| compound | space group | method | result |
|---|---|---|---|
| Rb2TiBr4I2 | C2/m | AM05 | unit cell volume (Z = 2) 681.5 Å³ |
| FePtNi6 | Fm-3m | GGA-PBEsol | unit cell volume (32 atoms) 358.1 Å³ |